Computed values

When Ga3AlN2As2 in R3m, #160 is calculated with DFT (PBEsol), the unit-cell volume (hexagonal axes) is 398.2 Å³ and the number of formula units Z is 3. When CuAg2Pt3 in P-3m1, #164 is calculated with OFR2, the conventional cell volume (Z = 1) is 89.82 Å³.